{"compound": "BaBe2N2", "space_group": "I4/mcm, No. 140", "method": "PET-OMAD-S (machine-learned potential)", "conventional cell volume [Å³]": 264.7, "number of formula units Z": 4}
{"compound": "27R-silicon carbide", "method": "PET-OMat-S (machine-learned potential)", "volume of the conventional unit cell (hexagonal axes) [Å³]": 566.3, "number of formula units Z": 27}